1. Mn2GaAl (Pmmm): r2SCAN meta-GGA mean Mn on-site force constant 126 N/m, mean Ga on-site force constant 116 N/m, mean Al on-site force constant 130 N/m
2. BaGa2Sb2O7 (R32): r2SCAN meta-GGA mean Ba on-site force constant 76 N/m, mean Ga on-site force constant 386 N/m, mean Sb on-site force constant 373 N/m, mean O on-site force constant 227 N/m
3. ErCu4Ag (F-43m): r2SCAN meta-GGA mean Er on-site force constant 120 N/m, mean Cu on-site force constant 108 N/m, mean Ag on-site force constant 69 N/m
4. CaZnGe2N4 (I-4): r2SCAN meta-GGA mean Ca on-site force constant 172 N/m, mean Zn on-site force constant 111 N/m, mean Ge on-site force constant 430 N/m, mean N on-site force constant 279 N/m
5. ordered SrSe0.75S0.25 (R-3m): r2SCAN+rVV10 mean Sr on-site force constant 80 N/m, mean Se on-site force constant 78 N/m, mean S on-site force constant 73 N/m
6. NiZrTeO6 (P-31c): r2SCAN+U mean Ni on-site force constant 105 N/m, mean Zr on-site force constant 346 N/m, mean Te on-site force constant 731 N/m, mean O on-site force constant 226 N/m
7. CuMnTeO6 (P42nm): r2SCAN+U mean Cu on-site force constant 230 N/m, mean Mn on-site force constant 360 N/m, mean Te on-site force constant 578 N/m, mean O on-site force constant 210 N/m
8. Co3NiSi8 (Pm-3m): r2SCAN meta-GGA mean Co on-site force constant 257 N/m, mean Ni on-site force constant 213 N/m, mean Si on-site force constant 181 N/m